According to r²SCAN, CsTe2O6 [Fd-3m] has a −ε′/ε″ (633 nm) of 0.50, a solar absorptance of an opaque sample of 66 %, a T_vis of a 10 nm film of 95 % and a mean interband ε″ (800–2500 nm) of 11.

At the r²SCAN level, Na4PdPtH4 [P4/mmm] shows a −ε′/ε″ (633 nm) of 0.56, a solar absorptance of an opaque sample of 60 %, a T_vis of a 10 nm film of 61 %, a width of the energy range where the principal components of Re ε differ in sign of 0.14 eV and a mean interband ε″ (800–2500 nm) of 13.

According to r²SCAN, CaYIr [F-43m] has a −ε′/ε″ (633 nm) of 0.71, a solar absorptance of an opaque sample of 46 %, a T_vis of a 10 nm film of 48 % and a mean interband ε″ (800–2500 nm) of 34.